Simulation summary

Ca2NbO6Y (P2_1/c) by r2SCAN meta-GGA → volume of the conventional unit cell 261.2 Å³, number of formula units Z 2, volume per atom 13.06 Å³
BaPbS2 (Pm) by GGA-PBEsol → cell volume 117.9 Å³, number of atoms in the cell 4, volume per atom 29.48 Å³
Nb3VN4 (Pm-3m) by r2SCAN meta-GGA (remark: doubtful: the run may have ended in a false, metastable or unconverged electronic or spin state) → unit cell volume (Z = 1) 84.23 Å³
N4UY3 (Pm-3m) by r2SCAN meta-GGA → conventional cell volume 117.4 Å³, number of atoms in the cell 8, volume per atom 14.68 Å³
GeYZr (P4/nmm) by vdW-DF3-opt2 → unit cell volume 135.7 Å³, number of formula units Z 2
Ba2Pd (P6_3/mmc) by r2SCAN meta-GGA → volume of the unit cell (Z = 2) 273.1 Å³, volume per atom 45.51 Å³
OZr2 (I4_1/amd) by r2SCAN meta-GGA → unit cell volume 191.3 Å³, number of formula units Z 4
zinc-blende CdSe (F-43m) by MS2 → unit cell volume (Z = 4) 228.2 Å³
BaCr2Te4 (P21/m) by r2SCAN meta-GGA → volume of the conventional unit cell (Z = 2) 458.6 Å³
Hf4N6NbTi (P3m1) by r2SCAN meta-GGA → volume of the unit cell 132.9 Å³, number of formula units Z 1, volume per atom 11.08 Å³
CrHf2N3 (Immm) by MACE-MPA-0 (machine-learned potential) → unit-cell volume (Z = 2) 129.3 Å³
BP (boron phosphide) (P6_3/mmc) by rev-vdW-DF2 → volume of the unit cell 68.99 Å³, number of atoms in the cell 4